First-principles data

compound, symmetry, system, theory, result
AuPd, "C2/m, monoclinic", -, r2SCAN meta-GGA, bare Drude plasma energy 5.58 eV; minimum Drude plasma frequency over polarization directions 5.20 eV; lowest plasmon energy 23.37 eV; negative of the ratio of the real to the imaginary part of the permittivity at 633 nm 0.47; solar absorptance αs (opaque) 35 %; daylight transmittance of a 10 nm film 27 %
tetragonal SnO(001)/monoclinic As2Te3(001), -, -, r2SCAN+rVV10 with HSE06 band edges, hole barrier from SnO into As2Te3 0.30 eV; electron barrier from As2Te3 into SnO -0.12 eV
Ag3S4Si, "Pmn21, orthorhombic", -, HSE06 hybrid DFT, calculated bandgap 0.00 eV
AgO3P, "P21/c, monoclinic", "F_O, site multiplicity 4, Wyckoff letter e, coordinates 0.38 0.73 0.06", DD-RSH-CAM, E(+1/-1) - E_VBM 4.87 eV; E_CBM - E(+1/-1) 1.11 eV
F7SrTa, "P21/m, monoclinic", -, r2SCAN meta-GGA, average phonon frequency of the Sr atoms 128 1/cm; average phonon frequency of the Ta atoms 199 1/cm; average phonon frequency of the F atoms 324 1/cm
F5K2Ti, "Pnma, orthorhombic", -, r2SCAN+U, average phonon frequency of the K atoms 122 1/cm; average phonon frequency of the Ti atoms 319 1/cm; average phonon frequency of the F atoms 257 1/cm
Gd6H2C3O, C2/m, -, r2SCAN meta-GGA, C 2p orbital occupancy per atom 3.2; barycentre of the filled part of the C 2p band referenced to the Fermi energy -1.76 eV; O 2p orbital occupancy per atom 4.9; barycentre of the filled part of the O 2p band referenced to the Fermi energy -4.88 eV
BaMn2Sn2, "I4/mmm, tetragonal", -, PBEsol+DMFT, largest local d moment surviving at long times in the paramagnet 3.564 Bohr magnetons; maximum instantaneous local moment of a d shell 3.691 Bohr magnetons